Computed values

trigonal barium iridium platinum oxide BaIrPtO6 in P312, #149 | HSE06 | calculated VBM–CBM gap 1.00 eV
cubic ruthenium iridium copper silicide RuIrCuSi in F-43m, #216 | HSE06 | calculated VBM–CBM gap 0.00 eV
tetragonal intermetallic Y4Ir3Pd in P4/mmm, #123 | HISS | calculated VBM–CBM gap 0.00 eV
cubic barium magnesium manganese oxide BaMg4Mn6O15 in Im-3m, #229 | HSE06 | calculated VBM–CBM gap 0.00 eV
monoclinic Eu5O10Se2Cl3 in C2/m, #12 | r2SCAN | calculated VBM–CBM gap 0.07 eV
trigonal elemental selenium in P3_121, #152 | HSE06+D3(BJ) | calculated VBM–CBM gap 1.62 eV; vs observed: band gap 1.74 eV (hexagonal, 300 K, direct)
tetragonal Ga2MgGeN4 in I-42m, #121, under uniaxial strain of -1% in the [001] direction | HSE06 | calculated VBM–CBM gap 3.43 eV
B19 TiPd in Pmma | WC | calculated VBM–CBM gap 0.00 eV